Simulation summary

Formula & Space group & Theory & Remark & Result \\
\hline
CaAl2Si2 & P-3m1 & r2SCAN & - & cell volume V (5 atoms) 105.3 Å³; volume per atom 21.07 Å³ \\
TaV4Mn5 & I4/mmm & r2SCAN & - & cell volume V 541.6 Å³; number of atoms in the cell 40 \\
TiGaSi & Cmcm, no. 63 & PBEsol & - & cell volume V (Z = 4) 176.2 Å³ \\
VCr$_{7}$ & I4/mmm, no. 139 & r²SCAN+rVV10 & - & cell volume V 183.0 Å³; number of formula units Z 2; volume per atom 11.44 Å³ \\
BaPbSnBi & Pmmm & r²SCAN+rVV10 & - & cell volume V 128.5 Å³; number of atoms in the cell 4; volume per atom 32.13 Å³ \\
silver gallium ditelluride & I-42d, no. 122 & PBEsol & - & cell volume V 477.2 Å³; number of formula units Z 4; volume per atom 29.83 Å³ \\
rock-salt GeSe & Fm-3m & rVV10 & doubtful & cell volume V (Z = 4) 189.2 Å³ \\
NiAsSe & Pmn21 & SevenNet-0 (machine-learned potential) & - & cell volume V 104.3 Å³; number of formula units Z 2 \\
Pr$_{2}$MnTiO$_{6}$ & Fm-3m, no. 225 & PBEsol & not the ground state & cell volume V (Z = 4) 443.0 Å³ \\
Tb$_{4}$CdO$_{4}$Cl$_{6}$ & P-3m1, no. 164 & vdW-DF-cx & - & cell volume V (Z = 1) 310.2 Å³; volume per atom 20.68 Å³ \\
SnSi$_{7}$C$_{8}$ & Pm, no. 6 & PET-OMAD-S (machine-learned potential) & - & cell volume V 175.8 Å³; number of atoms in the cell 16 \\
Zr$_{4}$AuGeC$_{2}$ & P-6m2, no. 187 & r2SCAN & - & cell volume V 134.3 Å³; number of formula units Z 1 \\
A-type lanthanum(III) oxide & - & BLYP & - & cell volume V 86.65 Å³; number of formula units Z 1 \\
HfV$_{2}$MoN$_{4}$ & P2/m, no. 10 & PBE & - & cell volume V 79.61 Å³; number of formula units Z 1; volume per atom 9.951 Å³ \\
Zr3TaV4Ge4 & I4mm & PBEsol & - & cell volume V 383.9 Å³; number of formula units Z 2 \\
Ti$_{3}$O$_{4}$F$_{2}$ & P4/mmm, no. 123 & PBEsol & - & cell volume V (Z = 1) 94.05 Å³; volume per atom 10.45 Å³ \\
Cs$_{2}$LiBiCl$_{6}$ & P4/mmm, no. 123 & PET-OMat-S (machine-learned potential) & - & cell volume V 334.8 Å³; number of atoms in the cell 10 \\
B2 WMo & Pm-3m & PBE & - & cell volume V 31.97 Å³; number of atoms in the cell 2 \\
V$_{2}$Mo$_{2}$O$_{11}$ & C2, no. 5 & r²SCAN+rVV10 & - & cell volume V (Z = 2) 396.0 Å³ \\
SnPtS$_{2}$Se$_{2}$ & C2/m, no. 12 & r²SCAN+rVV10 & - & cell volume V 280.1 Å³; number of formula units Z 2 \\
Nb2TaCN2 & I4mm & PBEsol & - & cell volume V 128.0 Å³; number of atoms in the cell 12 \\
MgSn$_{4}$O$_{5}$ & P6$_{3}$mc, no. 186 & PBEsol & - & cell volume V 356.4 Å³; number of atoms in the cell 20 \\
KPb$_{4}$LaSe$_{6}$ & I4$_{1}$/amd, no. 141 & r²SCAN+rVV10 & - & cell volume V 1422 Å³; number of formula units Z 4; volume per atom 29.62 Å³ \\
TlAs$_{2}$ & P6/mmm, no. 191 & TPSS & - & cell volume V 68.89 Å³; number of atoms in the cell 3 \\
PbSiAs2 & I-42d & HSE06 & - & cell volume V 399.7 Å³; number of formula units Z 4; volume per atom 24.98 Å³ \\
orthorhombic platinum monosilicide & - & PBEsol & - & cell volume V (Z = 4) 119.1 Å³; volume per atom 14.89 Å³ \\
BaCo2Sn2 & C2/c & r2SCAN & - & cell volume V (Z = 4) 488.2 Å³ \\
NdPt$_{2}$ & Fd-3m, no. 227 & optB86b-vdW & - & cell volume V (Z = 8) 465.1 Å³ \\
WTiO4 & I-4m2 & PBE & - & cell volume V 135.1 Å³; number of formula units Z 2 \\
Tl$_{2}$IBr & Amm2, no. 38 & r²SCAN+rVV10 & - & cell volume V (8 atoms) 285.4 Å³; volume per atom 35.67 Å³ \\
TeSe$_{5}$ & C2, no. 5 & PET-OMAD-S (machine-learned potential) & - & cell volume V (12 atoms) 303.6 Å³ \\
HgGa2S2 & P63/mmc & r²SCAN+rVV10 & - & cell volume V (10 atoms) 235.3 Å³ \\